DFT results

r²SCAN run on Cu2Sc2S3Te (C2) finished: unit-cell volume = 316.8 Å³, number of formula units Z = 2
LDA run on bixbyite-type diiron trioxide finished: cell volume V (80 atoms) = 728.2 Å³
r²SCAN+rVV10 run on CuS₂BrO₈ (C2/m, No. 12) finished: unit cell volume (Z = 2) = 354.0 Å³, volume per atom = 14.75 Å³
r²SCAN run on TlAg₃Pd₂Ra₃ (P6̄2m, No. 189) finished: unit cell volume = 263.2 Å³, number of formula units Z = 1, volume per atom = 29.24 Å³